Simulation summary

| compound | space group | case | theory | orientation-averaged phonon thermal conductivity at 450 K from r²SCAN Boltzmann transport calculations [W/(m K)] | worst-direction phonon thermal conductivity k_ph at 450 K (Boltzmann transport, r2SCAN) [W/(m K)] | κ_L anisotropy (max/min) at 450 K from the r²SCAN phonon BTE | mean relative phonon linewidth at 450 K (BTE, r2SCAN) [%] | r2SCAN BTE coherent share of κ_lat at 450 K [%] |
|---|---|---|---|---|---|---|---|---|
| Rb5TaCu2P4 | P-1 | temperature: 450 | Boltzmann equation in r²SCAN | 0.43 | 0.34 | 1.68 | 6.3 | 39 |